Calculated properties

r²SCAN with HSE06 band edges run on Al₃BC₃ (space group P6₃cm), B self-interstitial (Bᵢ) (remark: further charges may be stable) finished: emission width at 300 K (hole capture at charge +1) = 0.59 eV